- CdZn2S3 [Cc, #9], S vacancy, position 4a, x/a = 0.14, y/b = 0.26, z/c = 0.87: r²SCAN with HSE06 band edges (remark: further charges may be stable) zero-phonon energy for electron capture at a centre of charge +1 1.58 eV, dFC (electron capture, initial charge state +1) 1.09 eV, avg. phonon energy (e⁻ capture at q = +1) 13 meV, Huang–Rhys factor (lower bound) for electron capture in the +1 charge state 84.7, classical CC-diagram barrier to nonradiative electron trapping by a defect of charge +1 0.06 eV
- Mo2Co5Rh [Amm2, #38], ε_biax = +3% in the (010) plane, all other strains zero: DFT-PBEsol nearest-neighbor distance averaged over all atoms 2.532 angstrom, shortest Mo nearest-neighbour distance 2.515 angstrom, maximum distance from Mo to its first-shell neighbors 2.711 angstrom
- Hg(HF)2(AsF6)2 [P-1, #2]: r²SCAN+rVV10 formation energy from the elements -2.08 eV atom⁻¹
- Ba3Sb2 [P-3m1]: DFT-r2SCAN CBM effective mass 0.40 m₀
- Tm5Sb3 [P6_3/mcm, #193]: r²SCAN+rVV10 bulk elastic modulus 78 GPa
- Sr2SnSbP [P2_1/m, #11], mobile electrons: r²SCAN with spin–orbit coupling (remark: The undoped crystal's own electrons and holes change the coefficient by 10 μV/K or more up to 10¹⁸ per cm³ at 900 K, and the second set's often at heavier doping and lower temperature too. Those values hang on the gap, and on giving electrons and holes the same relaxation time. r2SCAN usually makes a gap too narrow. HSE06 gives these bands a gap of 0.83 eV) S (300 K, doping 1e+18 cm⁻³) -337 μV/K, S (300 K, doping 1e+19 cm⁻³) -155 μV/K, S (300 K, doping 1e+20 cm⁻³) -46 μV/K, S (300 K, doping 1e+21 cm⁻³) -46 μV/K
- Tl2NpS2Cl2 [C2/m, #12]: r²SCAN+rVV10 formation energy from the elements -1.42 eV atom⁻¹
- B2TeSe [R3m, #160]: DFT-r2SCAN calculated direct gap Eg^dir 2.49 eV, calculated Eg (with SOC) 2.01 eV
- Sc2WO6 [P321, #150]: DFT-r2SCAN C11 284 GPa, C12 116 GPa, C13 132 GPa, C33 223 GPa, C44 78.7 GPa, C14 -1.3 GPa
- K2PdH4 [I4/mmm], holes: r²SCAN with spin–orbit coupling (remark: The holes are so heavy that they may hop rather than move in bands, which the calculation assumes) S (300 K, doping 1e+18 cm⁻³) 801 μV/K, S (300 K, doping 1e+19 cm⁻³) 602 μV/K, S (300 K, doping 1e+20 cm⁻³) 404 μV/K, S (300 K, doping 1e+21 cm⁻³) 209 μV/K
- Ti2TaCo [Ama2], on the lattice of Ti2TaIr: MGGAC mean density of states in a window of roughly ±0.2 eV centred on EF 1.143 states/eV per atom
- Zr2WMn3 [R-3m, #166]: DFT-r2SCAN G 75.4 GPa, E-modulus 192 GPa, ν 0.27, crystallographic density Dx 9.16 g/cm³, bulk modulus 141 GPa, universal anisotropy 0.24